Within r²SCAN, scheelite-type hafnium silicate is found to have a volume of the unit cell of 232.3 Å³ and a number of formula units Z of 4.
Within HSE06+D3, rock-salt rubidium chloride is found to have a unit cell volume of 275.0 Å³ and a number of atoms in the cell of 8.
cerium scandate (space group Pnma) was studied in r²SCAN+U, where its volume of the unit cell equals 263.0 Å³ and its number of atoms in the cell equals 20.
Sc4SeBr6 (space group Pbam) was studied in r²SCAN+rVV10, where its volume of the unit cell equals 620.6 Å³ and its number of formula units Z equals 2.
NiSi3P4 (space group I-42m) was studied in r²SCAN, where its unit-cell volume equals 276.6 Å³ and its number of atoms in the cell equals 16.
Within HSE06, WMn4Al (space group F-43m) (remark: doubtful) is found to have a unit-cell volume (24 atoms) of 387.4 Å³.
Within TM, TaTiRu2 (space group P4/mmm) is found to have a volume of the conventional unit cell of 60.23 Å³, a number of atoms in the cell of 4 and a volume per atom of 15.06 Å³.
Within PET-OMAD-S (machine-learned potential), BaGa3Cd (space group I4mm) is found to have a unit cell volume of 232.0 Å³ and a number of atoms in the cell of 10.
TaNb2Ni9 (space group I4/mmm) was studied in r²SCAN, where its unit cell volume (24 atoms) equals 289.0 Å³.
GeBr5Cl (space group P1) was studied in rev-vdW-DF2, where its unit-cell volume (Z = 1) equals 235.7 Å³ and its volume per atom equals 33.67 Å³.
Within SevenNet-0 (machine-learned potential), ordered InAs0.8Sb0.2 (space group R3m) is found to have a conventional cell volume (hexagonal axes, 30 atoms) of 929.7 Å³ and a volume per atom of 30.99 Å³.
Within PBEsol, tetra-auricupride (AuCu) is found to have a cell volume V of 28.43 Å³ and a number of formula units Z of 1.
Mg2ZnBeTe4 (space group Pmn21) was studied in r²SCAN+rVV10, where its conventional cell volume (Z = 2) equals 465.6 Å³.
pyrochlore thallium niobate was studied in r²SCAN, where its volume of the conventional unit cell equals 1215 Å³ and its number of atoms in the cell equals 80.
In4GaP5 (space group C2) was studied in r²SCAN, where its unit cell volume equals 982.4 Å³ and its number of formula units Z equals 4.
Within PBEsol, TiW2Al (space group Fm-3m) is found to have a cell volume V of 244.3 Å³ and a number of formula units Z of 4.
Within r²SCANh, ordered Cd0.0625Zn0.9375GeO3 (space group R3) is found to have a unit-cell volume (hexagonal axes) of 2366 Å³ and a number of atoms in the cell of 240.
chalcopyrite AgInSe2 (space group I-42d) was studied in SOGGA, where its unit cell volume (16 atoms) equals 431.7 Å³ and its volume per atom equals 26.98 Å³.
MoGaAl4 (space group C2221) was studied in r²SCAN, where its unit cell volume equals 363.6 Å³ and its number of formula units Z equals 4.
Within PET-MAD-S 1.6+D3(BJ) (machine-learned potential), InVN2Cl2 (space group Cm) is found to have a volume of the unit cell (12 atoms) of 227.4 Å³.
Within PBE, silver carbonate (space group P63/mmc) is found to have a volume of the unit cell (12 atoms) of 171.6 Å³ and a volume per atom of 14.30 Å³.
Within r²SCAN, Li2MgSi (space group P-43m) is found to have a unit cell volume of 255.2 Å³, a number of formula units Z of 4 and a volume per atom of 15.95 Å³.
SiAs2Se4 (space group R-3m) was studied in rev-vdW-DF2, where its unit cell volume (hexagonal axes) equals 466.6 Å³, its number of formula units Z equals 3 and its volume per atom equals 22.22 Å³.
K3NaC4N4 (space group Fmm2) was studied in PBEsol, where its cell volume V equals 983.5 Å³, its number of atoms in the cell equals 48 and its volume per atom equals 20.49 Å³.
Within PBEsol, LiNdTi2O6 (space group Pmc21) is found to have a unit cell volume (20 atoms) of 222.0 Å³.
Within r²SCAN, cubic potassium cadmium fluoride (space group Pm-3m) is found to have a unit cell volume of 84.09 Å³ and a number of formula units Z of 1.
Within MACE-MPA-0+D3(BJ) (machine-learned potential), cinnabar-type mercuric oxide is found to have a conventional cell volume of 101.1 Å³ and a number of formula units Z of 3.
Within BEEF-vdW, double perovskite Ba2ScNbO6 (space group Fm-3m) is found to have a volume of the conventional unit cell of 574.1 Å³ and a number of formula units Z of 4.
Ti4MoCo (space group Cmmm) was studied in r²SCAN, where its cell volume (Z = 2) equals 187.7 Å³ and its volume per atom equals 15.64 Å³.
Mn3Co3Ga2 (space group Pmmm) was studied in r²SCAN, where its unit cell volume equals 102.1 Å³ and its number of atoms in the cell equals 8.
Ge2Bi5 (space group P1) was studied in r²SCAN+rVV10, where its unit-cell volume equals 2315 Å³, its number of atoms in the cell equals 70 and its volume per atom equals 33.07 Å³.
Within r²SCAN, LaPd2Al3 (space group P6/mmm) is found to have a conventional cell volume of 111.4 Å³ and a number of atoms in the cell of 6.